Computed values

Crystal, Symmetry, Theory, Stiffness coefficient c44 [GPa], Stiffness coefficient c55 [GPa], Stiffness coefficient c66 [GPa], Stiffness coefficient c14 [GPa], Stiffness coefficient c15 [GPa], Stiffness coefficient c16 [GPa]
CsBi2Br7, "P-1, triclinic", r2SCAN+rVV10, 7.7, 8.1, 6.7, 0.6, 0.3, 0.6